First-principles data

ZrHfO4 (space group Pc), Si incorporated on the Hf sublattice paired with Ga incorporated on the Hf sublattice (Si_Hf–Ga_Hf), an ordered alloy by DFT-HSE06 => E_bind (energy cost of separating the pair) for (Ga_Hf–Si_Hf)^{×} from Ga_Hf′ + Si_Hf^{•} 0.69 eV, E_bind (energy cost of separating the pair) for (Ga_Hf–Si_Hf)′ from Ga_Hf′ + Si_Hf^{×} 0.58 eV
MoV2S6 (space group R-3), +2.4% uniaxial strain along [11-20], other dimensions held by r2SCAN+rVV10 => calculated E_gap 0.00 eV
Al2Ni4MnGe (space group R-3m) by DFT-r2SCAN => ΔE_f -0.43 eV/atom
ZnLa10Si5 (space group Fmm2) by DFT-r2SCAN => net spin moment 0.07 μ_B/atom